First-principles data

* β-Ga2O3 in C2/m, Fe on Ga's site next to S on O's site: r2SCAN (remark: Fe_Ga–S_O(+4) may not be converged) metastable E(+4/+3) - E_VBM 0.35 eV
* argutite (germanium dioxide), F_O–Sb_Ge center: r2SCAN metastable E(+2/+1) - E_VBM 2.50 eV, metastable E(+1/0) - E_VBM 2.37 eV
* aluminum nitride (AlN), C_N: PBE0 (remark: C_N(+4) may not be converged) metastable E(+4/+3) - E_VBM 0.81 eV
* cubic Sc2O3 in Ia-3, F on O's site next to N on O's site: r2SCAN (remark: the host may rearrange around F_O–N_O(+5)) metastable E(+5/+4) - E_VBM 0.12 eV
* magnesium oxide (MgO), B_Mg–N_O center: r2SCAN metastable E(+3/+2) - E_VBM 0.87 eV, metastable E(+2/+1) - E_VBM 0.12 eV, metastable E(+1/0) - E_VBM 0.48 eV, metastable E(0/-1) - E_VBM 5.43 eV, metastable E(-1/-2) - E_VBM 5.36 eV
* beta-silicon nitride, P_Si–V_N center: HSE06 (remark: P_Si–v_N can rearrange into a lower defect) metastable E(+2/+1) - E_VBM 2.00 eV, metastable E_CBM - E(+2/+1) 3.78 eV, metastable E(+1/0) - E_VBM 1.48 eV, metastable E_CBM - E(+1/0) 4.30 eV, metastable E(0/-1) - E_VBM 4.28 eV, metastable E_CBM - E(0/-1) 1.49 eV
* monoclinic HfO2 in P21/c, N on O's site next to Ti on Hf's site: HSE06 metastable E(+4/+3) - E_VBM 0.68 eV, metastable E_CBM - E(+4/+3) 5.00 eV, metastable E(+2/+1) - E_VBM 1.92 eV, metastable E_CBM - E(+2/+1) 3.77 eV, metastable E(+1/0) - E_VBM 2.06 eV, metastable E_CBM - E(+1/0) 3.63 eV
* HfZrO4 in Pc, Al on Zr's site next to a vacancy of O, an ordered alloy: r2SCAN metastable E(-2/-3) - E_VBM 4.48 eV
* cubic yttrium oxide, V_Y–H_i center: r2SCAN (remark: the host may rearrange around v_Y–H_i(+1)) metastable E(+1/0) - E_VBM 0.85 eV
* hexagonal lanthanum oxide in P-3m1, Ge_La–N_O center: HSE06 (remark: the host may rearrange around Ge_La–N_O(-2)) metastable E(-1/-2) - E_VBM 3.07 eV, metastable E_CBM - E(-1/-2) 2.23 eV, metastable E(-2/-3) - E_VBM 4.76 eV, metastable E_CBM - E(-2/-3) 0.54 eV